With HSE06+D3, we obtain for EuIr2Si2 [I4/mmm] a unit cell volume of 163.9 Å³, a number of atoms in the cell of 10 and a volume per atom of 16.39 Å³.

With PET-MAD-S 1.6 (machine-learned potential), we obtain for bismuth antimonide (BiSb) [R3m, #160] a unit cell volume (hexagonal axes) of 206.1 Å³ and a number of atoms in the cell of 6.

Calculations on CdS [P63/mmc] with HSE06+D3 yield a unit cell volume of 93.16 Å³ and a number of atoms in the cell of 4.

Calculations on Ca5 Mg1 [P-6m2, #187] with HSEsol+SOC yield a unit cell volume (Z = 1) of 238.8 Å³.

With GGA-PBEsol, we obtain for B2 OsAl a unit cell volume of 26.85 Å³ and a number of atoms in the cell of 2.

Calculations on hodgkinsonite (Zn₂MnSiO₄(OH)₂) with r2SCAN+U yield a unit cell volume (Z = 4) of 506.9 Å³.

With PET-OMat-S (machine-learned potential), we obtain for Al2 Be1 P4 Si1 [I-42m, #121] a unit cell volume of 301.9 Å³ and a number of atoms in the cell of 16.

Calculations on Ce1 Cl4 H2 Y1 [P-6m2, #187] with r2SCAN+rVV10 yield a unit cell volume of 165.7 Å³ and a number of atoms in the cell of 8.

Calculations on Ba2 Cl1 Cu1 O2 [R-3m, #166] with r2SCAN+rVV10 yield a unit cell volume (hexagonal axes) of 443.0 Å³, a number of formula units Z of 3 and a volume per atom of 24.61 Å³.

Calculations on Rb4AuBr3 [Cmmm] with DFT-LDA yield a unit cell volume of 592.1 Å³ and a number of formula units Z of 2.

Calculations on Ag1 Al2 N4 Pb4 Zr8 [Pm, #6] with GGA-PBEsol yield a unit cell volume of 357.0 Å³ and a number of formula units Z of 1.

Calculations on Ge1 Si5 [P-3m1, #164] with DFT-LDA yield a unit cell volume (12 atoms) of 238.6 Å³ and a volume per atom of 19.88 Å³.

With r²SCAN, we obtain for ScRh3B [Pm] a unit cell volume of 1145 Å³ and a number of atoms in the cell of 80.

With GGA-PBE, we obtain for GdS2 [P4/nmm] a unit cell volume of 121.9 Å³, a number of atoms in the cell of 6 and a volume per atom of 20.31 Å³.

With GGA-PBEsol, we obtain for GeSi9 [Imm2] a unit cell volume of 406.0 Å³ and a number of formula units Z of 2.

Calculations on Cd1 N2 Ti1 [I4₁/amd, #141] with r²SCAN yield a unit cell volume of 183.4 Å³ and a number of formula units Z of 4.